First-principles data

crystal & space group & theory & result \\
\hline
TiTe$_3$Se & Ama2, No. 40 & optB88-vdW & cell volume 573.7 Å³; number of atoms in the cell 20; volume per atom 28.68 Å³ \\
ordered SrS$_{0.25}$Se$_{0.75}$ & P4/mmm, No. 123 & PBEsol & unit cell volume (8 atoms) 231.7 Å³ \\